Simulation summary

Crystal & Space group & Method & Result \\
\hline
Ba2GaN4Nb & Cmc2_1 & HSE06 & unit cell volume (Z = 4) 573.8 Å³; volume per atom 17.93 Å³ \\
BiIn & P6_3mc & PET-OMat-S (machine-learned potential) & unit cell volume 161.2 Å³; number of atoms in the cell 4 \\
Ir4Sc3Zn & P4/mmm & r2SCAN & unit cell volume (Z = 1) 126.2 Å³; volume per atom 15.77 Å³ \\
InN5Sc4 & R-3m & PET-MAD-S 1.6+D3(BJ) (machine-learned potential) & unit cell volume (hexagonal axes) 341.1 Å³; number of atoms in the cell 30 \\
Ba4Sr2Y3Sb3O18 & P1 & r2SCAN & unit cell volume 442.2 Å³; number of atoms in the cell 30; volume per atom 14.74 Å³ \\
MoNa2O6Re & R-3 & vdW-DF-cx & unit cell volume (hexagonal axes) 346.1 Å³; number of formula units Z 3 \\
AlBa2PSn & P2_1/m & PBEsol & unit cell volume (10 atoms) 337.0 Å³; volume per atom 33.70 Å³ \\
Bi2Sn3Te6 & R-3m & r2SCAN+rVV10 & unit cell volume (hexagonal axes) 1101 Å³; number of atoms in the cell 33 \\
Al3In2P5 & R3m & MACE-MPA-0 (machine-learned potential) & unit cell volume (hexagonal axes) 687.8 Å³; number of formula units Z 3 \\
CuGaHf2 & Fm-3m & r2SCAN & unit cell volume 276.8 Å³; number of formula units Z 4 \\
GdGa18B5N24 & P1 & r2SCAN & unit cell volume (Z = 1) 520.8 Å³; volume per atom 10.85 Å³ \\
B2C2Cd & Pnnm & SOGGA & unit cell volume (Z = 2) 106.0 Å³ \\